First-principles data

BaCs₄O₁₈V₆ (space group R3c) by DFT-r2SCAN -> enthalpy of formation -2.65 eV per atom
InMnO₃ (space group P2₁/m) by r2SCAN+U -> mh at 5° to the (100) plane normal 1.1 m0, b-axis hole effective mass 5.4 m0, hole mass 5° off the c-axis 12 m0